formula, space group, theory, result
In3Al2PSb4, C2, PET-OMAD-S (machine-learned potential), unit cell volume (20 atoms) 601.4 Å³
AgOsCl6, P42/m, DFT (r2SCAN), cell volume V 405.1 Å³; number of atoms in the cell 16
YPdSn, Pnma, DFT (r2SCAN), unit-cell volume (Z = 4) 264.7 Å³; volume per atom 22.06 Å³
α-MoO3, Pnma, DFT (r2SCAN), cell volume V (16 atoms) 208.0 Å³
Co2NiPt3, P-3m1, DFT (PBE), conventional cell volume 81.50 Å³; number of atoms in the cell 6; volume per atom 13.58 Å³
Li2MgSnSe2Te2, C2, PET-OMat-S (machine-learned potential), cell volume V 472.5 Å³; number of atoms in the cell 16; volume per atom 29.53 Å³
Ga2Sb2TeS3Se2, P1, MACE-MPA-0 (machine-learned potential), unit cell volume 313.8 Å³; number of formula units Z 1; volume per atom 31.38 Å³
SrCaB12O8N8, Pc, hybrid DFT (HSE06), conventional cell volume 626.4 Å³; number of formula units Z 2